Simulation summary

HSE06 + spin-orbit coupling run on LiMgVO4 (space group Cmcm), holes finished: highest power factor over relaxation time (with a coefficient of at least 100 microvolt per K, 300 K) = 12 ×10¹⁰ W/(m K² s)
HSE06 hybrid DFT run on HoRbS2 (space group R-3m), holes finished: highest power factor over relaxation time (300 K) = 12 ×10¹⁰ W/(m K² s), highest power factor over relaxation time (600 K) = 25 ×10¹⁰ W/(m K² s), highest power factor over relaxation time (900 K) = 44 ×10¹⁰ W/(m K² s)
HSE06 + spin-orbit coupling run on IrSb2 (space group P21/c), holes finished: highest power factor over relaxation time (300 K) = 15 ×10¹⁰ W/(m K² s), highest power factor over relaxation time (600 K) = 36 ×10¹⁰ W/(m K² s), highest power factor over relaxation time (900 K) = 65 ×10¹⁰ W/(m K² s)
r2SCAN + spin-orbit coupling run on zinc indium telluride (ZnIn2Te4) (space group P-42m), electrons (remark: The undoped crystal's own electrons and holes change the coefficient by 10 μV/K or more up to 10¹⁸ per cm³ at 900 K, and the second set's often at heavier doping and lower temperature too. Those values hang on the gap, and on giving electrons and holes the same relaxation time. r2SCAN usually makes a gap too narrow. HSE06 gives these bands a gap of 1.23 eV) finished: highest power factor over relaxation time (300 K) = 6.9 ×10¹⁰ W/(m K² s), highest power factor over relaxation time (600 K) = 20 ×10¹⁰ W/(m K² s), highest power factor over relaxation time (900 K) = 37 ×10¹⁰ W/(m K² s)
r2SCAN + spin-orbit coupling run on CuO6Y3 (space group P-1), electrons (remark: The undoped crystal's own electrons and holes change the coefficient by 10 μV/K or more up to 10¹⁹ per cm³ at 900 K, and the second set's often at heavier doping and lower temperature too. Those values hang on the gap, and on giving electrons and holes the same relaxation time. r2SCAN usually makes a gap too narrow. HSE06 gives these bands a gap of 2.26 eV) finished: highest power factor over relaxation time (300 K) = 8.4 ×10¹⁰ W/(m K² s), highest power factor over relaxation time (600 K) = 17 ×10¹⁰ W/(m K² s), highest power factor over relaxation time (900 K) = 20 ×10¹⁰ W/(m K² s)
HSE06 + spin-orbit coupling run on SSiTh (space group I4/mmm), holes finished: highest power factor over relaxation time (600 K) = 120 ×10¹⁰ W/(m K² s)
r2SCAN + spin-orbit coupling run on VN (space group I41md), holes (remark: The undoped crystal's own electrons and holes change the coefficient by 10 μV/K or more up to 10¹⁹ per cm³ at 300 K, up to 10²⁰ at 600 K and up to 10²⁰ at 900 K, and the second set's often at heavier doping and lower temperature too. Those values hang on the gap, and on giving electrons and holes the same relaxation time. r2SCAN usually makes a gap too narrow. HSE06 gives these bands a gap of 0.34 eV) finished: highest power factor over relaxation time (with a coefficient of at least 100 microvolt per K, 600 K) = 19 ×10¹⁰ W/(m K² s)
r2SCAN + spin-orbit coupling run on Cd2HgS3 (space group Cc), electrons finished: highest power factor over relaxation time (300 K) = 1.3 ×10¹⁰ W/(m K² s), highest power factor over relaxation time (600 K) = 3.6 ×10¹⁰ W/(m K² s), highest power factor over relaxation time (900 K) = 6.5 ×10¹⁰ W/(m K² s)
HSE06 + spin-orbit coupling run on Ba2O6SeSr (space group Fm-3m), holes finished: highest power factor over relaxation time (300 K) = 34 ×10¹⁰ W/(m K² s), highest power factor over relaxation time (600 K) = 51 ×10¹⁰ W/(m K² s), highest power factor over relaxation time (900 K) = 57 ×10¹⁰ W/(m K² s)
HSE06 + spin-orbit coupling run on Ba3OSb2 (space group Pbam), holes finished: highest power factor over relaxation time (300 K) = 7.9 ×10¹⁰ W/(m K² s), highest power factor over relaxation time (600 K) = 16 ×10¹⁰ W/(m K² s), highest power factor over relaxation time (900 K) = 23 ×10¹⁰ W/(m K² s)
HSE06 + spin-orbit coupling run on AsHgP (space group P3m1), holes finished: highest power factor over relaxation time (300 K) = 22 ×10¹⁰ W/(m K² s), highest power factor over relaxation time (600 K) = 70 ×10¹⁰ W/(m K² s), highest power factor over relaxation time (900 K) = 130 ×10¹⁰ W/(m K² s)
r2SCAN + spin-orbit coupling run on Ba2NCl (space group R-3m), electrons (remark: The undoped crystal's own electrons and holes change the coefficient by 10 μV/K or more up to 10¹⁸ per cm³ at 900 K, and the second set's often at heavier doping and lower temperature too. Those values hang on the gap, and on giving electrons and holes the same relaxation time. r2SCAN usually makes a gap too narrow. HSE06 gives these bands a gap of 1.88 eV) finished: highest power factor over relaxation time (300 K) = 11 ×10¹⁰ W/(m K² s), highest power factor over relaxation time (600 K) = 31 ×10¹⁰ W/(m K² s), highest power factor over relaxation time (900 K) = 56 ×10¹⁰ W/(m K² s)
r2SCAN + spin-orbit coupling run on Al4O8Ti (space group C2/m), electrons finished: highest power factor over relaxation time (300 K) = 16 ×10¹⁰ W/(m K² s), highest power factor over relaxation time (600 K) = 22 ×10¹⁰ W/(m K² s), highest power factor over relaxation time (900 K) = 25 ×10¹⁰ W/(m K² s)
HSE06 + spin-orbit coupling run on selenium dioxide (SeO2) (space group P2_12_12_1), holes (remark: The holes are so heavy that they may hop rather than move in bands, which the calculation assumes) finished: highest power factor over relaxation time (300 K) = 21 ×10¹⁰ W/(m K² s), highest power factor over relaxation time (600 K) = 35 ×10¹⁰ W/(m K² s), highest power factor over relaxation time (900 K) = 37 ×10¹⁰ W/(m K² s)
HSE06 + spin-orbit coupling run on Ba3Ge6N2O12 (space group P-3), holes finished: highest power factor over relaxation time (300 K) = 11 ×10¹⁰ W/(m K² s), highest power factor over relaxation time (600 K) = 14 ×10¹⁰ W/(m K² s), highest power factor over relaxation time (900 K) = 13 ×10¹⁰ W/(m K² s)
r2SCAN + spin-orbit coupling run on BaF6Sn2 (space group C2/c), electrons finished: highest power factor over relaxation time (300 K) = 18 ×10¹⁰ W/(m K² s), highest power factor over relaxation time (600 K) = 29 ×10¹⁰ W/(m K² s), highest power factor over relaxation time (900 K) = 34 ×10¹⁰ W/(m K² s)
HSE06 + spin-orbit coupling run on AlInSeTe3Zn (space group P1), electrons finished: highest power factor over relaxation time (with a coefficient of at least 100 microvolt per K, 300 K) = 7.5 ×10¹⁰ W/(m K² s)
r2SCAN + spin-orbit coupling run on AsCdGePSn (space group P1), holes (remark: The undoped crystal's own electrons and holes change the coefficient by 10 μV/K or more up to 10²⁰ per cm³ at 300 K, up to 10²⁰ at 600 K and up to 10²⁰ at 900 K, and the second set's often at heavier doping and lower temperature too. Those values, of which some even have their sign reversed, hang on the overlap, and on giving electrons and holes the same relaxation time. r2SCAN can close a real gap. HSE06 gives these bands a gap of 0.04 eV) finished: highest power factor over relaxation time (300 K) = 6.4 ×10¹⁰ W/(m K² s), highest power factor over relaxation time (600 K) = 23 ×10¹⁰ W/(m K² s), highest power factor over relaxation time (900 K) = 41 ×10¹⁰ W/(m K² s)
r2SCAN + spin-orbit coupling run on ordered In0.5Ga0.5AlO3 (space group C2/c), holes finished: highest power factor over relaxation time (300 K) = 7.8 ×10¹⁰ W/(m K² s), highest power factor over relaxation time (600 K) = 11 ×10¹⁰ W/(m K² s), highest power factor over relaxation time (900 K) = 11 ×10¹⁰ W/(m K² s)
r2SCAN + spin-orbit coupling run on filled skutterudite Fe4P12Th, holes (remark: The undoped crystal's own electrons and holes change the coefficient by 10 μV/K or more up to 10¹⁸ per cm³ at 900 K, and the second set's often at heavier doping and lower temperature too. Those values hang on the gap, and on giving electrons and holes the same relaxation time. r2SCAN usually makes a gap too narrow. HSE06 gives these bands a gap of 1.05 eV) finished: highest power factor over relaxation time (300 K) = 3.2 ×10¹⁰ W/(m K² s), highest power factor over relaxation time (600 K) = 10 ×10¹⁰ W/(m K² s), highest power factor over relaxation time (900 K) = 18 ×10¹⁰ W/(m K² s)
r2SCAN + spin-orbit coupling run on Sr3CaPtO6 (space group R-3c), electrons finished: highest power factor over relaxation time (300 K) = 20 ×10¹⁰ W/(m K² s), highest power factor over relaxation time (600 K) = 24 ×10¹⁰ W/(m K² s), highest power factor over relaxation time (900 K) = 23 ×10¹⁰ W/(m K² s)
HSE06 + spin-orbit coupling run on AlHfIrRu (space group F-43m), electrons finished: highest power factor over relaxation time (300 K) = 45 ×10¹⁰ W/(m K² s), highest power factor over relaxation time (600 K) = 86 ×10¹⁰ W/(m K² s), highest power factor over relaxation time (900 K) = 120 ×10¹⁰ W/(m K² s)
HSE06 hybrid DFT run on TmSb (space group Fm-3m), electrons finished: highest power factor over relaxation time (300 K) = 1.0 ×10¹⁰ W/(m K² s), highest power factor over relaxation time (600 K) = 4.1 ×10¹⁰ W/(m K² s), highest power factor over relaxation time (900 K) = 9.0 ×10¹⁰ W/(m K² s)
HSE06 + spin-orbit coupling run on Ba5Sb3F (space group I4/mcm), electrons finished: highest power factor over relaxation time (300 K) = 9.9 ×10¹⁰ W/(m K² s), highest power factor over relaxation time (600 K) = 25 ×10¹⁰ W/(m K² s), highest power factor over relaxation time (900 K) = 33 ×10¹⁰ W/(m K² s)
r2SCAN + spin-orbit coupling run on lead sulfide (PbS) (space group Pnma), holes (remark: The undoped crystal's own electrons and holes change the coefficient by 10 μV/K or more up to 10¹⁸ per cm³ at 900 K, and the second set's often at heavier doping and lower temperature too. Those values hang on the gap, and on giving electrons and holes the same relaxation time. r2SCAN usually makes a gap too narrow. HSE06 gives these bands a gap of 1.31 eV) finished: highest power factor over relaxation time (300 K) = 14 ×10¹⁰ W/(m K² s), highest power factor over relaxation time (600 K) = 43 ×10¹⁰ W/(m K² s), highest power factor over relaxation time (900 K) = 78 ×10¹⁰ W/(m K² s)
HSE06 + spin-orbit coupling run on beta-gold monoselenide, holes finished: highest power factor over relaxation time (with a coefficient of at least 100 microvolt per K, 300 K) = 10 ×10¹⁰ W/(m K² s)
r2SCAN + spin-orbit coupling run on C2K2Pt (space group P-3m1), electrons (remark: The undoped crystal's own electrons and holes change the coefficient by 10 μV/K or more up to 10¹⁸ per cm³ at 600 K and up to 10¹⁹ at 900 K, and the second set's often at heavier doping and lower temperature too. Those values hang on the gap, and on giving electrons and holes the same relaxation time. r2SCAN usually makes a gap too narrow. HSE06 gives these bands a gap of 1.32 eV) finished: highest power factor over relaxation time (300 K) = 11 ×10¹⁰ W/(m K² s), highest power factor over relaxation time (600 K) = 31 ×10¹⁰ W/(m K² s), highest power factor over relaxation time (900 K) = 52 ×10¹⁰ W/(m K² s)
HSE06 + spin-orbit coupling run on AlKTe2 (space group I4/mcm), holes finished: highest power factor over relaxation time (300 K) = 12 ×10¹⁰ W/(m K² s), highest power factor over relaxation time (600 K) = 29 ×10¹⁰ W/(m K² s), highest power factor over relaxation time (900 K) = 40 ×10¹⁰ W/(m K² s)
HSE06 + spin-orbit coupling run on As3Ca5F (space group I4/mcm), holes finished: highest power factor over relaxation time (300 K) = 5.8 ×10¹⁰ W/(m K² s), highest power factor over relaxation time (600 K) = 18 ×10¹⁰ W/(m K² s), highest power factor over relaxation time (900 K) = 30 ×10¹⁰ W/(m K² s)
r2SCAN + spin-orbit coupling run on Rb2Bi2(SeO3)3F2 (space group Cm), electrons finished: highest power factor over relaxation time (with a coefficient of at least 100 microvolt per K, 300 K) = 3.8 ×10¹⁰ W/(m K² s)
r2SCAN + spin-orbit coupling run on GeHgSe (space group C2/m), holes (remark: The undoped crystal's own electrons and holes change the coefficient by 10 μV/K or more up to 10²⁰ per cm³ at 300 K, up to 10²⁰ at 600 K and up to 10²⁰ at 900 K, and the second set's often at heavier doping and lower temperature too. Those values, of which some even have their sign reversed, hang on the overlap, and on giving electrons and holes the same relaxation time. r2SCAN can close a real gap. HSE06 gives these bands no gap) finished: highest power factor over relaxation time (600 K) = 2.5 ×10¹⁰ W/(m K² s), highest power factor over relaxation time (900 K) = 4.3 ×10¹⁰ W/(m K² s)
r2SCAN + spin-orbit coupling run on chalcostibite CuSbS2 (space group Pnma), holes (remark: The undoped crystal's own electrons and holes change the coefficient by 10 μV/K or more up to 10¹⁹ per cm³ at 900 K, and the second set's often at heavier doping and lower temperature too. Those values, of which some even have their sign reversed, hang on the gap, and on giving electrons and holes the same relaxation time. r2SCAN usually makes a gap too narrow) finished: highest power factor over relaxation time (300 K) = 14 ×10¹⁰ W/(m K² s), highest power factor over relaxation time (600 K) = 36 ×10¹⁰ W/(m K² s), highest power factor over relaxation time (900 K) = 54 ×10¹⁰ W/(m K² s)